Computed values

Mg3S2Se2Te2Zn3 (P1) by hybrid DFT (HSE06) => computed bandgap energy 2.23 eV
CsRbCa2AsSb (P4mm) by GW (G0W0 from LDA) => computed bandgap energy 2.09 eV
Cl8Li2OsPb (P-1) by r2SCAN+rVV10 => computed bandgap energy 0.37 eV
C6H4ClNO3 (P2_1/c) by hybrid DFT (HSE06) => computed bandgap energy 3.84 eV
Ga2MgTe4 (I-4) by hybrid DFT (HSE06) => computed bandgap energy 2.25 eV
orthorhombic Eu2O5Ti by hybrid DFT (HSE06) => computed bandgap energy 3.42 eV
Ba2Cu3ErO7 (Pmmm) by hybrid DFT (HSE06) (remark: 4f levels left out) => computed bandgap energy 0.00 eV
Al2CuLi4Zn (Cmmm) by hybrid DFT (HSE06) => computed bandgap energy 0.00 eV